DFT results

4H-silicon carbide in P6$_{3}$mc by PET-OMat-S+D3(BJ) (machine-learned potential) -> cell volume V (Z = 4) 82.17 Å³
Ca1 Cl1 N1 Sr1 in P6$_{3}$mc by r2SCAN -> cell volume V 167.6 Å³, number of atoms in the cell 8
C1 Ge3 Sn2 in Cm by SevenNet-0 (machine-learned potential) (remark: doubtful: it relaxed to a cell whose proportions differ from the given one's by over 8%) -> cell volume V (12 atoms) 269.5 Å³
Be4 Cs1 La1 N4 in P4/mcc by r²SCAN+rVV10 -> cell volume V (Z = 2) 258.8 Å³
HfN (hafnium nitride) in P6$_{3}$/mmc by PBE -> cell volume V 46.46 Å³, number of atoms in the cell 4
As8 Ni8 Ru1 Zr7 in Pm by r2SCAN -> cell volume V 361.7 Å³, number of atoms in the cell 24
Ge2 Hf1 Nb1 in R-3m by PBE -> cell volume V (hexagonal axes, Z = 3) 228.5 Å³
2H-MoSe2 in P63/mmc by r²SCAN+rVV10 -> cell volume V (6 atoms) 125.8 Å³
Ga6 Rh1 Y1 in P4/mmm by r2SCAN -> cell volume V (Z = 1) 143.9 Å³
C18H22N2O4 in P-1 by r²SCAN+D3(BJ) (remark: doubtful: the cell isn't fully relaxed) -> cell volume V (Z = 1) 389.5 Å³
Sc2PdCu in Fm-3m by r2SCAN -> cell volume V 279.5 Å³, number of atoms in the cell 16, volume per atom 17.47 Å³
InGa2PAs2 in I-4m2 by LDA -> cell volume V 276.3 Å³, number of formula units Z 2
Ge1 Mg3 Pt3 in R-3m by AM05 -> cell volume V (hexagonal axes, Z = 3) 361.4 Å³
GdCu2Ge2 in I4/mmm by PET-OMat-S (machine-learned potential) -> cell volume V 172.7 Å³, number of atoms in the cell 10
Ho5 Tl3 in P6$_{3}$/mcm by r2SCAN -> cell volume V 454.6 Å³, number of formula units Z 2
Ba1 Ni1 O2 in P3$_{1}$21 by PBEsol -> cell volume V 189.3 Å³, number of atoms in the cell 12
Ba1 Si1 Zn2 in Pmmn by HSEsol -> cell volume V 174.8 Å³, number of atoms in the cell 8
EuGaGeH in P3m1 by r2SCAN -> cell volume V 71.96 Å³, number of formula units Z 1
CoCu in P3m1 by MACE-MPA-0 (machine-learned potential) -> cell volume V 45.70 Å³, number of atoms in the cell 4
C14 YOs$_{2}$ in P6$_{3}$/mmc by RPBE -> cell volume V 220.6 Å³, number of atoms in the cell 12, volume per atom 18.38 Å³
Nb4C3N in Cmmm by MACE-MPA-0 (machine-learned potential) -> cell volume V (16 atoms) 180.9 Å³, volume per atom 11.31 Å³
Al1 Ga1 Te2 in P4/nmm by PET-OMat-S (machine-learned potential) -> cell volume V (8 atoms) 205.2 Å³
Cu5 Pt3 in R-3m by EAM (force field) -> cell volume V (hexagonal axes) 294.3 Å³, number of atoms in the cell 24, volume per atom 12.26 Å³
Ge1 N8 Si5 in Pm by PET-OMat-S (machine-learned potential) -> cell volume V 153.2 Å³, number of atoms in the cell 14
HgCdSeTe in R3m by PET-OMat-S (machine-learned potential) -> cell volume V (hexagonal axes) 319.7 Å³, number of formula units Z 3, volume per atom 26.64 Å³
CaAuSb in P63mc by r2SCAN -> cell volume V (6 atoms) 150.8 Å³, volume per atom 25.13 Å³
TiMoAl4 in C2/m by r2SCAN -> cell volume V (Z = 4) 367.3 Å³, volume per atom 15.31 Å³
Mo1 O6 W1 in R3m by PBEsol -> cell volume V (hexagonal axes) 335.7 Å³, number of atoms in the cell 24, volume per atom 13.99 Å³
CsCl-type LuPd by r2SCAN -> cell volume V 39.86 Å³, number of atoms in the cell 2
Al3 As4 In1 in P-43m by GFN1-xTB (tight binding) -> cell volume V (8 atoms) 180.8 Å³
Sr3CaS4 in Cmmm by MACE-MPA-0+D3(BJ) (machine-learned potential) -> cell volume V (16 atoms) 412.0 Å³
Nb3 Si2 in P4/mbm by SCAN -> cell volume V (Z = 2) 159.2 Å³